Simulation summary

According to SevenNet-0 (machine-learned potential), magnesium metagermanate (#12) has a cell volume (20 atoms) of 225.7 Å³ and a volume per atom of 11.29 Å³.
According to DFT-r2SCAN, BaMn3S4 (#28) has a cell volume of 404.8 Å³, a number of formula units Z of 2 and a volume per atom of 25.30 Å³.
At the r2SCAN+U level, Cs6V2Br5F7 (#123) shows a cell volume of 534.4 Å³ and a number of formula units Z of 1.
According to DFT-PBEsol, HgZn4Te5 (Imm2) has a cell volume of 581.8 Å³, a number of formula units Z of 2 and a volume per atom of 29.09 Å³.
At the MACE-MPA-0+D3(BJ) (machine-learned potential) level, Cu2CdGeTe4 (I-4) shows a cell volume of 455.6 Å³, a number of formula units Z of 2 and a volume per atom of 28.47 Å³.
At the r2SCAN+rVV10 level, pyrite-type MgTe2 (Pa-3) shows a cell volume of 349.9 Å³ and a number of formula units Z of 4.
At the DFT-r2SCAN level, K2P4O11 (Pba2) shows a cell volume (Z = 2) of 524.6 Å³.
At the r2SCAN+rVV10 level, CsIr2Sb2 (#139) shows a cell volume of 272.7 Å³ and a number of atoms in the cell of 10.
According to r2SCAN+rVV10, PtHf2Se2 (I4/mmm) has a cell volume of 201.1 Å³, a number of formula units Z of 2 and a volume per atom of 20.11 Å³.
At the rVV10 level, Sc2Ge2Te5 (#164) shows a cell volume of 267.8 Å³, a number of atoms in the cell of 9 and a volume per atom of 29.76 Å³.
According to vdW-DF2, ZrPt2S2Se4 (#156) has a cell volume of 224.2 Å³ and a number of formula units Z of 1.
At the PET-OMAD-S (machine-learned potential) level, Hf2ZrCN2 (#44) shows a cell volume (12 atoms) of 141.7 Å³.